Computed values

HSE06+SOC run on rhombohedral AuGaO2 (R-3m), p-type carriers finished: thermoelectric power (TEP) at room temperature with doping of 1e+18 per cubic centimetre = 567 μV K⁻¹, thermoelectric power (TEP) at room temperature with doping of 1e+19 per cubic centimetre = 370 μV K⁻¹, thermoelectric power (TEP) at room temperature with doping of 1e+20 per cubic centimetre = 185 μV K⁻¹, thermoelectric power (TEP) at room temperature with doping of 1e+21 per cubic centimetre = 65 μV K⁻¹
r2SCAN+rVV10 with HSE06 band edges run on orthorhombic Hg2MgS3 (Imm2), v_{Hg} center, at the chemical potential limit most favorable to the defect (remark: further charges may be stable) finished: formation energy at the VBM for charge state +4 = 0.56 eV, formation energy at the VBM for charge state +3 = 0.90 eV, formation energy at the VBM for charge state +2 = 0.95 eV, formation energy at the VBM for charge state +1 = 1.67 eV, formation energy at the VBM for charge state 0 = 2.02 eV, formation energy at the VBM for charge state -2 = 3.54 eV
r2SCAN meta-GGA run on YTaGa (P4/nmm) finished: plasma energy = 3.48 eV, rms band velocity at the Fermi level = 5.42 ×10⁵ m/s, ρ0λ product = 23.5 ×10⁻¹⁶ Ω m², min. plasma freq. = 0.86 eV, ωp,max = 4.22 eV, resistivity–mean free path product along the best axis = 16.2 ×10⁻¹⁶ Ω m²
r2SCAN meta-GGA run on trigonal GeSiTa4V6 (P-3m1) finished: unit-cell edge length a = 4.946 Å, c-axis lattice parameter = 8.368 Å, mass density = 10.58 g/cc, mean nearest-neighbor separation = 2.592 Å